{"formula": "Ta₄Ru₂NiAl₉", "sg": "P4mm", "case": "-1.5% biaxial strain in the (001) plane", "xc": "SevenNet-l3i5 (machine-learned potential)", "strain-induced change in total energy [meV atom⁻¹]": 3.377, "avg. in-plane stress (+ = tension) [GPa]": -2.420}
{"formula": "Ge₇C", "sg": "P4̄3m", "case": "+1.6% biaxial strain in the (111) plane", "xc": "CHGNet 0.3.0 (machine-learned potential)", "strain-induced change in total energy [meV atom⁻¹]": 1.355, "avg. in-plane stress (+ = tension) [GPa]": 0.825}
{"formula": "Hf₂ZrSnSe₈", "sg": "P3m1", "case": "+1.2% shear strain between [11-20] and [0001]", "xc": "r²SCAN+D3(BJ)", "strain-induced change in total energy [meV atom⁻¹]": 0.114, "shear stress [GPa]": 0.118}
{"formula": "TiNbW₂Al₁₂", "sg": "Pmmm", "case": "+0.5% uniaxial strain along [100]", "xc": "PET-OMAD-S (machine-learned potential)", "strain-induced change in total energy [meV atom⁻¹]": 0.157, "axial stress under uniaxial loading (tensile positive) [GPa]": 0.640}
{"formula": "Ti₆CrSb₂", "sg": "Amm2", "case": "+1% uniaxial strain along [001]", "xc": "MACE-MPA-0 (machine-learned potential)", "remark": "doubtful: it relaxed to a cell whose proportions differ from the given one's by over 8%", "strain-induced change in total energy [meV atom⁻¹]": 0.524, "axial stress under uniaxial loading (tensile positive) [GPa]": 0.949}
{"formula": "bismuth orthoniobate (BiNbO₄)", "sg": "C2/c", "case": "+1.5% biaxial strain in the (010) plane", "xc": "SevenNet-l3i5 (machine-learned potential)", "strain-induced change in total energy [meV atom⁻¹]": 4.171, "avg. in-plane stress (+ = tension) [GPa]": 3.159}
{"formula": "CdZnTe2", "sg": "Pmc21", "case": "+3% shear strain between [100] and [001]", "xc": "Stillinger-Weber (force field)", "strain-induced change in total energy [meV atom⁻¹]": 1.574, "shear stress [GPa]": 0.548}
{"formula": "ordered W₀.₅Mo₀.₅S₁.₅Se₀.₅", "case": "atomically thin sheet, +2% uniaxial strain in its plane, at right angles to a shortest lattice vector, other dimensions held", "xc": "GGA-PBEsol", "strain-induced change in total energy [meV atom⁻¹]": 4.883, "2D uniaxial stress σ (positive in tension) [N/m]": 2.634}
{"formula": "bcc elemental sodium", "case": "-0.75% biaxial strain in the (111) plane", "xc": "HISS", "remark": "doubtful: the k-mesh, or the interpolation on it, may be too coarse", "strain-induced change in total energy [meV atom⁻¹]": 0.251}
{"formula": "YScAu2Ge2", "sg": "P3m1", "case": "-0.8% biaxial strain in the (0001) plane", "xc": "MS-B86bl", "strain-induced change in total energy [meV atom⁻¹]": 2.426, "avg. in-plane stress (+ = tension) [GPa]": -2.228}
{"formula": "ilmenite-type lithium metaniobate", "sg": "R3̄", "case": "+2% biaxial strain in the (11-20) plane, other dimensions held", "xc": "GGA-PBEsol", "strain-induced change in total energy [meV atom⁻¹]": 4.971, "avg. in-plane stress (+ = tension) [GPa]": 3.425}
{"formula": "Ga3AlP2As2", "sg": "Fmm2", "case": "+3.6% shear strain between [010] and [001]", "xc": "WC", "strain-induced change in total energy [meV atom⁻¹]": 5.186, "shear stress [GPa]": 2.063}
{"formula": "Ni2SiO4", "sg": "Fd-3m", "case": "+2% biaxial strain in the (001) plane", "xc": "rigid-ion Morse (force field)", "strain-induced change in total energy [meV atom⁻¹]": 7.695, "avg. in-plane stress (+ = tension) [GPa]": 6.229}
{"formula": "Ag₂GeSSe₂", "sg": "Cmc2₁", "case": "-1.2% biaxial strain in the (001) plane", "xc": "r²SCAN", "strain-induced change in total energy [meV atom⁻¹]": 1.783, "avg. in-plane stress (+ = tension) [GPa]": -0.933}
{"formula": "zinc-blende boron monophosphide", "case": "-3.6% uniaxial strain along [001]", "xc": "PET-OMAD-S (machine-learned potential)", "strain-induced change in total energy [meV atom⁻¹]": 11.82, "axial stress under uniaxial loading (tensile positive) [GPa]": -8.901}
{"formula": "half-Heusler TiPdGe", "case": "+1.5% biaxial strain in the (110) plane, other dimensions held", "xc": "PET-OMat-S (machine-learned potential)", "strain-induced change in total energy [meV atom⁻¹]": 7.025, "avg. in-plane stress (+ = tension) [GPa]": 4.122}
{"formula": "ordered Cd₀.₅Hg₀.₅S", "sg": "I4̄2d", "case": "+1.5% biaxial strain in the (100) plane, other dimensions held", "xc": "Stillinger-Weber (force field)", "strain-induced change in total energy [meV atom⁻¹]": 5.021, "avg. in-plane stress (+ = tension) [GPa]": 2.084}
{"formula": "CsHO", "sg": "Cmc2₁", "case": "-1.5% biaxial strain in the (001) plane", "xc": "r²SCAN+D3(BJ)", "strain-induced change in total energy [meV atom⁻¹]": 0.853, "avg. in-plane stress (+ = tension) [GPa]": -0.530}
{"formula": "rock-salt rubidium fluoride", "case": "+2% uniaxial strain along [001]", "xc": "PET-OMAD-S+D3(BJ) (machine-learned potential)", "strain-induced change in total energy [meV atom⁻¹]": 1.629, "axial stress under uniaxial loading (tensile positive) [GPa]": 1.181}
{"formula": "SrCd2As2", "sg": "P-3m1", "case": "-0.8% uniaxial strain along [0001]", "xc": "GGA-PBEsol", "strain-induced change in total energy [meV atom⁻¹]": 0.447, "axial stress under uniaxial loading (tensile positive) [GPa]": -0.587}
{"formula": "Ba₆ZrO₈", "sg": "Fm3̄m", "case": "+4.5% shear strain between [110] and [001]", "xc": "PET-MAD-S 1.6+D3(BJ) (machine-learned potential)", "strain-induced change in total energy [meV atom⁻¹]": 5.060, "shear stress [GPa]": 1.661}
{"formula": "ZrWCoSi₂", "sg": "I4̄m2", "case": "+1.5% biaxial strain in the (110) plane", "xc": "HSE", "remark": "doubtful", "strain-induced change in total energy [meV atom⁻¹]": 8.223, "avg. in-plane stress (+ = tension) [GPa]": 5.844}
{"formula": "In₄Al₂PSb₅", "sg": "P3m1", "case": "+3% biaxial strain in the (0001) plane, other dimensions held", "xc": "GGA-PBEsol", "strain-induced change in total energy [meV atom⁻¹]": 18.57, "avg. in-plane stress (+ = tension) [GPa]": 2.979}
{"formula": "titanium(IV) oxide-II", "sg": "Pbcn", "case": "-0.5% biaxial strain in the (001) plane", "xc": "MACE-MPA-0 (machine-learned potential)", "strain-induced change in total energy [meV atom⁻¹]": 0.503, "avg. in-plane stress (+ = tension) [GPa]": -1.538}